| formula | space group | case | theory | remark | result |
|---|---|---|---|---|---|
| trigonal Fe<sub>7</sub>Ni<sub>2</sub> | P-3m1, trigonal | +3.6% (0001) biaxial strain | LDA | - | mean density of states in a window of roughly ±0.2 eV centred on E<sub>F</sub> 1.120 states/eV per atom; electron spin polarization in an energy window around E<sub>F</sub> -64.77 %; maximum site-projected spin moment 2.666 μ_B |
| orthorhombic BaLa<sub>3</sub>Ru | Pmmm, orthorhombic | - | r2SCAN | - | principal component of the electric field gradient at the barium site 1.32 ×10²¹ V/m²; Ba-site field-gradient asymmetry parameter 0.59; absolute value of eQV_zz/h at the barium nucleus 7.52 MHz; highest-frequency Ba NQR line 3.97 MHz; principal component of the electric field gradient at the ruthenium site 2.95 ×10²¹ V/m²; Ru-site field-gradient asymmetry parameter 0.64 |
| tetragonal Ta<sub>14</sub>Ni | P4<sub>2</sub>/mnm, tetragonal | - | r2SCAN | - | resistivity × MFP, worst axis 29.7 ×10⁻¹⁶ Ω m² |
| cubic ordered Sr<sub>0.5</sub>Ca<sub>0.5</sub>Pd | Fm-3m, cubic | - | r2SCAN | - | ε<sub>2</sub> at 0.5 eV excluding the intraband (Drude) term 25; ε<sub>2</sub> at 0.75 eV excluding the intraband (Drude) term 32; ε<sub>2</sub> at 1 eV excluding the intraband (Drude) term 43; ε<sub>2</sub> at 1.25 eV excluding the intraband (Drude) term 37; ε<sub>2</sub> at 1.5 eV excluding the intraband (Drude) term 25; ε<sub>2</sub> at 2 eV excluding the intraband (Drude) term 9.8 |
| LaPtGa2Al | Imm2 | (011) surface, ending in half a plane of La over Al and, on the other side, ending in half a plane of La over Ga | r2SCAN | - | surface energy averaged over both terminations 1.41 J/m^2; average tensile surface stress (τ<sub>11</sub> + τ<sub>22</sub>)/2 1.1 N/m |
| Cm B4C(010) on C2/m As2Te3(100) | - | - | r²SCAN+rVV10 with HSE06 band edges | - | valence band step from As<sub>2</sub>Te<sub>3</sub> to B<sub>4</sub>C -1.18 eV; conduction band step from As<sub>2</sub>Te<sub>3</sub> to B<sub>4</sub>C 1.94 eV |
| cubic MgRhSb | F-43m, cubic | (1 1 0) surface | r2SCAN | - | WF 4.17 eV |
| tetragonal KPdPS<sub>4</sub> | P4<sub>2</sub>/mnm, tetragonal | - | r²SCAN+rVV10 shifted to the HSE06 gap | - | refractive index n (λ → ∞) 2.10; electronic dielectric constant 4.41; real refractive index (589 nm) 2.21; zero-frequency electronic birefringence Δn(0) 0.204; Δn(589 nm) 0.261; direct optical absorption onset E<sub>onset</sub> at 1 μm⁻¹ 3.08 eV |
| tetragonal Y<sub>2</sub>Au<sub>2</sub>In | P4/mbm, tetragonal | (1 0 0) surface, outermost layer half a layer of In, subsurface Au | r2SCAN | - | WF 4.13 eV |
| K2Hg2F7 | Cmmm | - | r2SCAN | - | magnetization 0.064 T; spin polarization at E<sub>F</sub> -100 % |
| L21 Fe<sub>2</sub>TiSi | - | - | r2SCAN | - | total magnetic moment per atom 0.00 μB/atom |
| Ti3Co2Pt | P4/mmm | - | r2SCAN | - | Co-projected spin moment magnitude from a calculation with spin-orbit coupling 1.57 μ_B; spin contribution to the total magnetic moment with SOC 2.86 μB per formula unit |
| monoclinic Ba<sub>2</sub>Bi<sub>2</sub>CuMgF<sub>14</sub> | C2/c, monoclinic | - | r²SCAN+U | - | Mg–F nearest-neighbor distance 1.91 angstrom; Cu–F nearest-neighbor distance 1.93 angstrom; Bi–F nearest-neighbor distance 2.21 angstrom; Ba–F nearest-neighbor distance 2.65 angstrom |
| LiVO2(TeO3) | P212121 | - | r2SCAN | - | hole Fröhlich coupling constant 4.99; E<sub>bind</sub> of the hole polaron 303 meV; m* (hole polaron) 14 m₀; average energy of the polar longitudinal-optic modes 56 meV |
| triclinic Mg<sub>2</sub>InWO<sub>6</sub> | P1, triclinic | - | r²SCAN+U | without LO-TO splitting | highest phonon wavenumber at q = 0 (without LO–TO splitting) 771 cm⁻¹ |
| orthorhombic Cs<sub>2</sub>Zn<sub>3</sub>S<sub>4</sub> | Ibam, orthorhombic | - | r²SCAN+rVV10 | - | stiffness coefficient c<sub>11</sub> 64.3 GPa; stiffness coefficient c<sub>12</sub> 25.2 GPa; stiffness coefficient c<sub>13</sub> 21.6 GPa; stiffness coefficient c<sub>22</sub> 62.7 GPa; stiffness coefficient c<sub>23</sub> 25.8 GPa; stiffness coefficient c<sub>33</sub> 51.3 GPa |
| orthorhombic Sc<sub>4</sub>RuRh<sub>3</sub> | Pmmm, orthorhombic | - | r2SCAN | - | ε<sub>1</sub> at 633 nm -5.6; ε<sub>2</sub> at 633 nm 11 |
| cubic CeAc<sub>2</sub>CrO<sub>6</sub> | Fm-3m, cubic | - | r²SCAN+U | - | Ce-projected spin moment magnitude from a calculation with spin-orbit coupling 0.83 μ_B; Cr-projected spin moment magnitude from a calculation with spin-orbit coupling 2.34 μ_B |
| tetragonal CClN | I4mm, tetragonal | P = 6 GPa | HSE06+BSE | - | electron–hole binding energy of the lowest direct excitonic state 1.851 eV; index of refraction at 589 nm (excitons included) 1.861 |
| β-silicon nitride | - | Ag at an interstitial site | r²SCAN with HSE06 band edges | - | ZPL (h⁺ capture at q = 0) 4.45 eV; reorganization energy for hole capture by the q = 0 defect 0.87 eV; avg. phonon energy (h⁺ capture at q = 0) 78 meV; HR factor S, lower limit (h⁺ capture, charge state 0) 11.2; classical barrier for nonradiative hole capture in charge state 0 3.69 eV; photoluminescence peak energy for radiative recombination of a valence-band hole with the defect in charge state 0 3.58 eV |
| monoclinic Ce<sub>3</sub>PrNd<sub>2</sub>N<sub>6</sub> | C2/m, monoclinic | - | r2SCAN | - | 5d-projected local density of states at the Fermi level per eV per cerium atom 0.16; 4f-projected local density of states at the Fermi level per eV per cerium atom 1.48; 5d-projected local density of states at the Fermi level per eV per praseodymium atom 0.37; 5d-projected local density of states at the Fermi level per eV per neodymium atom 0.34; 2p-projected local density of states at the Fermi level per eV per nitrogen atom 0.036 |
| tetragonal LiCuTe | I-4c2, tetragonal | (1 1 0) surface | r2SCAN | perhaps lowered by a distortion | surface energy γ 0.34 J/m^2 |
| rock salt strontium selenide | Fm-3m, cubic | F substituting for Se, optimal growth conditions for forming the defect | r²SCAN+rVV10 with HSE06 band edges | further charges may be stable | defect formation energy of the +1 charge state for E<sub>F</sub> at the valence band edge -1.56 eV; defect formation energy of the -1 charge state for E<sub>F</sub> at the valence band edge 4.65 eV |
| Ra2Mg(BO3)2 | R-3m | (0001) surface | r2SCAN | - | valence band maximum below the vacuum level 3.29 eV |